Simulation summary

compound & space group & system & functional & remark & result \\
\hline
GdThPd$_2$ intermetallic & Amm2, no. 38 & - & r2SCAN & - & Gd-5d N(E$_F$) per eV per Gd atom 0.76; Gd-4f N(E$_F$) per eV per Gd atom 0.038; Th-6d N(E$_F$) per eV per Th atom 1.02; Th-5f N(E$_F$) per eV per Th atom 0.28; Pd-4d N(E$_F$) per eV per Pd atom 0.10 \\
Cu2CdGeSe2S2 & Fmm2 & - & r2SCAN with spin–orbit coupling & The undoped crystal's own electrons and holes change the coefficient by 10 μV/K or more up to 10¹⁸ per cm³ at 600 K and up to 10¹⁹ at 900 K, and the second set's often at heavier doping and lower temperature too. Those values, of which some even have their sign reversed, hang on the gap, and on giving electrons and holes the same relaxation time. r2SCAN usually makes a gap too narrow. HSE06 gives these bands a gap of 1.19 eV & undoped c-axis Seebeck coefficient at 300 K -632 uV/K; undoped c-axis Seebeck coefficient at 600 K -296 uV/K; undoped c-axis Seebeck coefficient at 900 K -197 uV/K \\
Ba$_2$FInO$_3$ & P4/nmm, no. 129 & point defect V$_{F}$, at the chemical potential limit most favorable to the defect & r2SCAN with HSE06 band edges & further charges may be stable & defect formation energy with E$_F$ halfway between the VBM and CBM 0.14 eV \\
Ce6NiBr10 & P-1 & - & r2SCAN+rVV10 & - & largest magnetic moment from the spin density integrated over an atomic sphere 1.10 Bohr magnetons \\
AlB2-type B$_2$Lu & - & - & PBEsol+SOC & - & density of states within about 0.4 eV of the Fermi energy 0.289 states/eV per atom \\
H$_4$NaO$_8$PS & P2$_1$, no. 4 & hole transport & HSE06 with spin–orbit coupling & The holes are so heavy that they may hop rather than move in bands, which the calculation assumes & thermopower S with 1e+18 carriers/cm³ at 900 K 855 uV/K; thermopower S with 1e+19 carriers/cm³ at 900 K 656 uV/K; thermopower S with 1e+20 carriers/cm³ at 900 K 458 uV/K; thermopower S with 1e+21 carriers/cm³ at 900 K 258 uV/K \\
CaPdAlSi$_2$ (calcium palladium aluminum silicide) & I$\bar{4}$m2, no. 119 & - & PBEsol & - & density of states within about 0.2 eV of the Fermi energy 0.219 states/eV per atom; Voigt–Reuss–Hill shear modulus 56.66 GPa; VRH Young's modulus 143.4 GPa; c$_{11}$ 166.6 GPa; c$_{12}$ 51.65 GPa; c$_{13}$ 68.67 GPa \\
BaMgO$_8$Si$_2$Sr$_2$ & P$\bar{3}$m1, no. 164 & - & r2SCAN & - & mean on-site interatomic force constant (IFC) for Ba 98 N/m; mean on-site interatomic force constant (IFC) for Sr 120 N/m; mean on-site interatomic force constant (IFC) for Mg 170 N/m; mean on-site interatomic force constant (IFC) for Si 751 N/m; mean on-site interatomic force constant (IFC) for O 263 N/m \\
FrUCl5 & C2/m & - & r2SCAN+U & - & cell volume per atom 34 Å3/atom \\
MoSb$_2$Se & P2$_1$/c, no. 14 & - & r2SCAN & - & modulus of rigidity 29.2 GPa; modulus of elasticity 72.9 GPa; Poisson ratio 0.25; D$_{calc}$ 6.84 g/cc; bulk modulus of elasticity 46.4 GPa; Ranganathan–Ostoja-Starzewski anisotropy index 0.88 \\
pyrite-type RuS2 & Pa-3 & holes & r2SCAN with spin–orbit coupling & The undoped crystal's own electrons and holes change the coefficient by 10 μV/K or more up to 10¹⁸ per cm³ at 600 K and up to 10¹⁹ at 900 K, and the second set's often at heavier doping and lower temperature too. Those values, of which some even have their sign reversed, hang on the gap, and on giving electrons and holes the same relaxation time. r2SCAN usually makes a gap too narrow. HSE06 gives these bands a gap of 1.72 eV & thermopower S with 1e+18 carriers/cm³ at 300 K 760 uV/K; thermopower S with 1e+19 carriers/cm³ at 300 K 563 uV/K; thermopower S with 1e+20 carriers/cm³ at 300 K 368 uV/K; thermopower S with 1e+21 carriers/cm³ at 300 K 197 uV/K \\
CsGaS2-mC16 & C2/c & - & derived from AMSET without the carriers' screening of phonons (r2SCAN's bands fitted to HSE06's, with spin-orbit coupling), and from the phonons' Boltzmann equation (r2SCAN+rVV10) & - & figure of merit zT at 600 K and optimal electron doping, with κ$_l$ scaled from its 300 K value 0.333 \\
CeAg3I8 & R-3m & - & r2SCAN+rVV10 & - & N(E$_F$) with SOC 0.94 per eV per atom \\
single-layer ZrS$_2$ on a Pt$_3$Sn (111) electrode & - & - & r2SCAN+rVV10 & - & ideal work of separation (unrelaxed) 1.05 J/m²; monolayer–substrate separation 2.42 angstrom; work function Φ of the contact 5.21 eV; shift of the vacuum level caused by the 2D overlayer 0.0678 eV \\
La3Zn9Al2 & Immm & - & r2SCAN & - & formation energy from the elements -0.4 eV/atom \\
PtCr$_2$O$_8$ (platinum chromium oxide) & C2/m, no. 12 & electron transport & HSE06 with spin–orbit coupling & - & thermopower S with 1e+18 carriers/cm³ at 900 K -747 uV/K; thermopower S with 1e+19 carriers/cm³ at 900 K -549 uV/K; thermopower S with 1e+20 carriers/cm³ at 900 K -352 uV/K; thermopower S with 1e+21 carriers/cm³ at 900 K -161 uV/K \\
Ca$_2$RuZn$_3$ intermetallic & R$\bar{3}$m, no. 166 & - & PBEsol & - & c$_{33}$ 143.6 GPa; c$_{44}$ 39.68 GPa; Drude ħω_p (rms average over x, y and z) 3.197 eV; Drude ħω_p (ab-plane component) 3.027 eV; Drude ħω_p (c-axis component) 3.513 eV; ⟨ρλ⟩ (orientational average) 20.05 10⁻¹⁶ Ω m² \\
AlSe (aluminum selenide) & R3m, no. 160 & - & the study of doping limits (r2SCAN+rVV10, against HSE06's band edges) & - & p-type Fermi-level pinning energy above the valence-band maximum -0.30 eV \\
BaCa$_2$In$_6$O$_{12}$ (barium calcium indium oxide) & P$\bar{6}$, no. 174 & - & r2SCAN & - & powder SHG coefficient 0.50 pm/V; maximum second-order NLO coefficient d for co-polarized fundamental and SH waves 0.72 pm/V; Miller's delta 0.015 pm/V \\
TiV2Se4S2 & P3m1 & - & r2SCAN+rVV10 & - & magnetization M 0.2 μB/atom \\
FeF$_2$·2H$_2$O & C2/m, no. 12 & - & r2SCAN+U+rVV10 & - & number of 3d electrons per iron atom in filled states 6.2; occupied Fe 3d band center relative to the valence band maximum -3.25 eV; number of 2p electrons per oxygen atom in filled states 5.1; occupied O 2p band center relative to the valence band maximum -5.79 eV; number of 1s electrons per hydrogen atom in filled states 0.3; occupied H 1s band center relative to the valence band maximum -8.91 eV \\
Ag$_2$ScO$_4$ (silver scandium oxide) & C2/c, no. 15 & - & r2SCAN & - & VB1–VB2 splitting in the spin channel of the VBM 0.00 eV \\
GeN$_3$Ti$_4$ & P6$_3$/mmc, no. 194 & j: 0.0, double counting: following, bands: pbesol, kelvin: 600 & PBEsol+DMFT at 600 K with J = 0 eV & - & magnetic-ion character at the poorer band edge in DMFT, set to 0 if gapless or if a wide band determines the gap 0.00 % \\
Co$_2$NiSi (cobalt nickel silicide) & I$\bar{4}$m2, no. 119 & - & r2SCAN & - & formation energy from the elements -0.2 eV/atom \\
Be4Si2O7(OH)2 & Cmc21 & electrons & r2SCAN with spin–orbit coupling & - & peak τ-scaled power factor σS²/τ at 300 K 3.0 ×10¹⁰ W/(m K² s); peak τ-scaled power factor σS²/τ at 600 K 8.4 ×10¹⁰ W/(m K² s); peak τ-scaled power factor σS²/τ at 900 K 15 ×10¹⁰ W/(m K² s) \\
O$_{25}$Ti$_{12}$ & Cm, no. 8 & neutral point defect V$_{Ti}$, titanium-rich environment & r2SCAN & - & formation energy 10.9 eV \\
Hf$_5$TiC$_6$ (hafnium titanium carbide) & C2/m, no. 12 & - & r2SCAN & - & modulus of rigidity 191 GPa; modulus of elasticity 455 GPa \\
SnSe (010) (Cmcm) covered by tetragonal AgAlSe$_2$ (101) & - & - & r2SCAN+rVV10 & - & work of separation per unit area 0.418 J/m²; minimum atom–atom distance between film and substrate 2.45 angstrom; interface dipole potential 1.28 eV \\
CuZnVO$_4$ (copper zinc vanadium oxide) & I2$_1$2$_1$2$_1$, no. 24 & - & r2SCAN+U+rVV10 & - & cell volume per atom 12 Å3/atom \\
2H-Te$_2$W & - & neutral point defect V$_{Te}$, tellurium-rich environment & r2SCAN+rVV10 & - & defect formation energy (no ionic relaxation) 3.32 eV; net moment change 0.0 Bohr magnetons \\
TlBa2PrCu2O7 & P4/mmm & - & r2SCAN+U & - & magnitude of the Cu spin magnetic moment with spin-orbit coupling, excluding 4f moments 0.63 Bohr magnetons \\
ScAgS2 & P-421m & - & HSE06 & - & theoretical band-gap energy 1.7 eV \\